crystal, space group, theory, result
Sr2VSO6, P-1, PBE+U, conventional cell volume 235.0 Å³; number of atoms in the cell 20
orthorhombic strontium thiogallate, Fddd, revTPSS, conventional cell volume (224 atoms) 5291 Å³
wolframite-type magnesium molybdate, P2/c, MACE-MPA-0 (machine-learned potential), conventional cell volume (Z = 2) 136.8 Å³
orthorhombic Hg4ZnS4Te, Imm2, DFT (PBEsol), conventional cell volume 512.5 Å³; number of formula units Z 2